Computed values

- Dy2La2Ge2O (I4/mmm, no. 139): PBEsol cell volume V (Z = 2) 331.7 Å³
- In2Al2AsSb3 (Pmm2): SevenNet-l3i5 (machine-learned potential) unit-cell volume 250.9 Å³, number of formula units Z 1
- RhSrF6 (R-3, no. 148): r²SCAN cell volume V (hexagonal axes) 370.6 Å³, number of formula units Z 3
- hexagonal close-packed Pd: PBE unit cell volume (2 atoms) 30.74 Å³
- CoSi (P63/mmc, no. 194): PBEsol cell volume 48.11 Å³, number of atoms in the cell 4
- Ga2SbP (P-4m2): r2SCAN+rVV10 unit cell volume 96.08 Å³, number of formula units Z 1, volume per atom 24.02 Å³
- TlCe3 (Pm-3m, no. 221): PBEsol unit cell volume (4 atoms) 104.5 Å³
- Ti14Na6N21 (P-3, no. 147): r²SCAN volume of the unit cell (41 atoms) 446.1 Å³
- K2TaNbO6 (P4mm): PET-MAD-S 1.6 (machine-learned potential) unit cell volume 129.2 Å³, number of formula units Z 1, volume per atom 12.92 Å³
- Ir3Hf2Sc (P4/mmm, no. 123): TM unit-cell volume (6 atoms) 101.1 Å³
- Zn2PdNi (P4/mmm, no. 123): r²SCAN conventional cell volume (4 atoms) 51.32 Å³, volume per atom 12.83 Å³
- Zn3FeZr2 (R-3m, no. 166): r²SCAN unit-cell volume (hexagonal axes) 293.2 Å³, number of atoms in the cell 18
- rock salt CaTe (Fm-3m, no. 225): PET-OMat-S (machine-learned potential) cell volume V 262.1 Å³, number of formula units Z 4
- Sc4SbTe2S2 (C2/m): PBEsol conventional cell volume 419.1 Å³, number of atoms in the cell 18
- Ag2Hg2SiSe3S2 (C2): r²SCAN cell volume V (40 atoms) 994.8 Å³
- CoPt2 (Immm): HSE06 (remark: doubtful: the run may have ended in a false, metastable or unconverged electronic or spin state) volume of the unit cell 87.29 Å³, number of formula units Z 2